Ta2Nb2VN5 [P-6m2]; PET-OMAD-S (machine-learned potential); unit cell volume 102.4 Å³; number of formula units Z 1
TcSe2O6 [#44]; r²SCAN+rVV10; unit cell volume 236.2 Å³; number of formula units Z 2
Si2O3Se [Ima2]; r2SCAN; unit cell volume 456.2 Å³; number of atoms in the cell 24
Sn4Se5S3 [#6]; rVV10; unit cell volume (12 atoms) 311.0 Å³
CsRbAg2BrCl3 [Cm]; r2SCAN; unit cell volume 516.6 Å³; number of formula units Z 2
BeZnGe2As4 [#82]; r²SCAN+D3(BJ)-ATM; unit cell volume (Z = 2) 333.8 Å³
TaW5Nb2 [#139]; r²SCAN+SOC; unit cell volume 265.1 Å³; number of atoms in the cell 16
Sn4As3 [#166]; PBE; unit cell volume (hexagonal axes) 548.7 Å³; number of formula units Z 3
KTc4O8 [#12]; r2SCAN; unit cell volume 303.2 Å³; number of atoms in the cell 26
In3GaAs4 [#38]; PBEsol; unit cell volume 452.4 Å³; number of formula units Z 2
CoPdP [P4/nmm]; PBEsol; unit cell volume 73.58 Å³; number of formula units Z 2
Sr8Bi5Se [I-4]; r²SCAN+rVV10; unit cell volume (Z = 2) 1001 Å³